With r2SCAN+rVV10, we obtain for Rb3Ce3TiTe8 [R-3m] a volume of the unit cell (hexagonal axes, Z = 3) of 1817 Å³.

With Stillinger-Weber (force field), we obtain for Cd<sub>2</sub>Zn<sub>3</sub>S<sub>2</sub>Te<sub>3</sub> [R3m] a volume of the unit cell (hexagonal axes) of 802.3 Å³, a number of formula units Z of 3 and a volume per atom of 26.74 Å³.

With r2SCAN+rVV10, we obtain for BaPdF<sub>4</sub> [P4<sub>2</sub>/mmc] a volume of the unit cell (12 atoms) of 237.8 Å³.

Calculations on CsK<sub>2</sub>F<sub>3</sub> [P-3m1] with vdW-DF-cx yield a volume of the unit cell of 129.1 Å³ and a number of formula units Z of 1.

Calculations on Sc<sub>2</sub>GeS [R-3m] with rev-vdW-DF2 yield a volume of the unit cell (hexagonal axes) of 229.8 Å³ and a number of atoms in the cell of 12.

With PBEsol, we obtain for LiSbOTe [R3m] a volume of the unit cell (hexagonal axes, 12 atoms) of 228.5 Å³ and a volume per atom of 19.04 Å³.

Calculations on PbSi<sub>5</sub>C<sub>2</sub> [Amm2] with mBEEF yield a volume of the unit cell (Z = 2) of 260.0 Å³ and a volume per atom of 16.25 Å³.

Calculations on AgGaSi<sub>2</sub>As<sub>4</sub> [I-42m] with r2SCAN yield a volume of the unit cell of 357.6 Å³ and a number of atoms in the cell of 16.